{"compound": "a-Co0.61Ga0.15Zr0.13Hf0.11", "method": "r²SCAN", "remark": "a learned potential made the glass", "density [g/cm³]": 9.292, "formation energy [eV/atom]": -0.153}
{"compound": "a-Fe0.46Ni0.38Hf0.16", "method": "r²SCAN", "remark": "a learned potential made the glass", "density [g/cm³]": 9.854, "formation energy [eV/atom]": -0.073}
{"compound": "PaGe", "space_group": "P63/mmc, hexagonal", "method": "r²SCAN", "density [g/cm³]": 9.88, "energy above competing phases [meV/atom]": 169, "cohesive energy [eV/atom]": 5.50, "states at Fermi level [per eV per atom]": 1.18}
{"compound": "CrIn", "space_group": "P4/nmm, tetragonal", "method": "r²SCAN", "remark": "not the ground state; doubtful", "density [g/cm³]": 8.039, "mean distance to the nearest neighbour [Å]": 2.608, "lattice constant a [Å]": 2.974, "lattice constant c [Å]": 7.794, "mean distance from the In site to its 14 nearest neighbours [Å]": 3.193}
{"compound": "GaAl3N4", "space_group": "Cm, monoclinic", "method": "r²SCAN", "density [g/cm³]": 4.03, "energy above competing phases [meV/atom]": 5, "cohesive energy [eV/atom]": 5.48}
{"compound": "NiPtGeO5", "space_group": "P21/c, monoclinic", "method": "r2SCAN+U", "density [g/cm³]": 8.43, "energy above competing phases [meV/atom]": 68}
{"compound": "GaGe2As", "space_group": "Pmn21, orthorhombic", "method": "r²SCAN", "density [g/cm³]": 5.26, "energy above competing phases [meV/atom]": 37, "cohesive energy [eV/atom]": 3.56}
{"compound": "Mg4HgAl2Te4Se4", "space_group": "I-4m2, tetragonal", "method": "r2SCAN+rVV10", "density [g/cm³]": 4.34, "energy above competing phases [meV/atom]": 80, "cohesive energy [eV/atom]": 3.34}
{"compound": "Cs4Sm4Si4OS15", "space_group": "P1, triclinic", "system": "non-spin-polarized", "method": "r2SCAN+rVV10", "density [g/cm³]": 3.92}
{"compound": "Ca3Ag4Ga4", "space_group": "Immm", "system": "no spin", "method": "r²SCAN", "density [g/cm³]": 5.91, "cohesive energy [eV/atom]": 2.99, "states at Fermi level [per eV per atom]": 0.625}
{"compound": "Zr2GeSiTe2", "space_group": "P-4m2, tetragonal", "method": "r2SCAN+rVV10", "density [g/cm³]": 6.60, "cohesive energy [eV/atom]": 5.22, "states at Fermi level [per eV per atom]": 0.195}
{"compound": "MgGaAt5", "space_group": "P-1", "method": "r2SCAN+rVV10", "density [g/cm³]": 6.66, "energy above competing phases [meV/atom]": 11}
{"compound": "AgBi3O6", "space_group": "P2/m, monoclinic", "method": "r²SCAN", "density [g/cm³]": 9.01, "energy above competing phases [meV/atom]": 49, "cohesive energy [eV/atom]": 3.64}
{"compound": "YNi2Ga3", "space_group": "P6/mmm, hexagonal", "method": "r²SCAN", "density [g/cm³]": 7.44, "energy above competing phases [meV/atom]": 10, "cohesive energy [eV/atom]": 4.25, "states at Fermi level [per eV per atom]": 0.38}
{"compound": "Ca2Mg2Cu6Zn9", "space_group": "R-3m, rhombohedral", "method": "r²SCAN", "density [g/cm³]": 6.22, "energy above competing phases [meV/atom]": 61, "cohesive energy [eV/atom]": 2.49, "states at Fermi level [per eV per atom]": 0.33}
{"compound": "Ca2AlTiO5", "space_group": "Ima2, orthorhombic", "method": "r²SCAN", "density [g/cm³]": 3.56, "energy above competing phases [meV/atom]": 30, "cohesive energy [eV/atom]": 6.21, "states at Fermi level [per eV per atom]": 0.15}
{"compound": "Ni2GeTe5", "space_group": "P-3m1", "method": "r2SCAN+rVV10", "density [g/cm³]": 7.13, "energy above competing phases [meV/atom]": 17, "cohesive energy [eV/atom]": 3.48, "states at Fermi level [per eV per atom]": 0.47}
{"compound": "amorphous Si86P14 oxide", "method": "r2SCAN+rVV10", "remark": "a learned potential made the glass", "density [g/cm³]": 2.208, "Young's modulus [GPa]": 60.255, "mean coordination of the cations": 4.031, "mean bond length [Å]": 1.611, "formation energy [eV/atom]": -2.846}
{"compound": "Ta2NbTe6", "space_group": "C2/m, monoclinic", "method": "r2SCAN+rVV10", "density [g/cm³]": 8.42, "energy above competing phases [meV/atom]": -5, "cohesive energy [eV/atom]": 4.75, "states at Fermi level [per eV per atom]": 0.36}
{"compound": "Co2As2O7", "space_group": "P1, triclinic", "method": "r2SCAN+U", "density [g/cm³]": 4.76}
{"compound": "La2O3", "space_group": "P21/m, monoclinic", "method": "r²SCAN", "density [g/cm³]": 5.47, "energy above competing phases [meV/atom]": 94, "cohesive energy [eV/atom]": 6.87, "experimental value": "La2O3 (P-3m1): density 6500 kg/m³, or 6.5 g/cm³, cohesive energy 7.052 eV per atom (heats of formation)"}
{"compound": "SrFeCoGe2", "space_group": "I-4m2, tetragonal", "method": "r²SCAN", "density [g/cm³]": 6.29}
{"compound": "CeErSe3", "space_group": "Cmcm, orthorhombic", "method": "r2SCAN+rVV10", "remark": "4f levels left out", "density [g/cm³]": 6.85, "net moment without the 4f moments of Er [μB per formula unit]": 1}
{"compound": "LuBi3O6", "space_group": "R-3, rhombohedral", "method": "r²SCAN", "density [g/cm³]": 9.23, "energy above competing phases [meV/atom]": 38, "cohesive energy [eV/atom]": 4.71}
{"compound": "PrRh2H7", "space_group": "Cmmm, orthorhombic", "method": "r²SCAN", "density [g/cm³]": 6.84, "energy above competing phases [meV/atom]": 43, "states at Fermi level [per eV per atom]": 0.21}
{"compound": "ThCr2Si2-type BaCo2As2", "method": "r2SCAN+rVV10", "density [g/cm³]": 6.92, "energy above competing phases [meV/atom]": -19, "cohesive energy [eV/atom]": 4.31, "states at Fermi level [per eV per atom]": 0.58}
{"compound": "melt-quenched amorphous Al0.61Mg0.17B0.14Ti0.08O1.455", "method": "r2SCAN+rVV10", "remark": "a learned potential made the glass", "density [g/cm³]": 3.07}
{"compound": "Fe2Co13", "space_group": "I4/mmm, tetragonal", "method": "r²SCAN", "density [g/cm³]": 8.76, "cohesive energy [eV/atom]": 4.78, "states at Fermi level [per eV per atom]": 0.76}
{"compound": "CdNiSn2N4", "space_group": "I-4, tetragonal", "system": "m/n superlattice, m = 1, n = 1", "method": "r²SCAN", "density [g/cm³]": 6.707, "mean distance to the nearest neighbour [Å]": 2.060, "lattice constant a [Å]": 4.915, "lattice constant c [Å]": 9.524, "mean distance from Ni to its 4 nearest neighbours [Å]": 2.009, "mean distance from Cd to its 4 nearest neighbours [Å]": 2.260}
{"compound": "Ga2SiS5", "space_group": "R-3m, rhombohedral", "method": "r2SCAN+rVV10", "density [g/cm³]": 3.36, "energy above competing phases [meV/atom]": 176, "cohesive energy [eV/atom]": 3.90}
{"compound": "RhZrTe4", "space_group": "P2/m, monoclinic", "method": "r2SCAN+rVV10", "density [g/cm³]": 6.94, "energy above competing phases [meV/atom]": 44, "cohesive energy [eV/atom]": 4.36, "states at Fermi level [per eV per atom]": 0.31}
{"compound": "HfB2O5", "space_group": "P21/c", "method": "r²SCAN", "density [g/cm³]": 6.85, "energy above competing phases [meV/atom]": -24, "cohesive energy [eV/atom]": 7.16}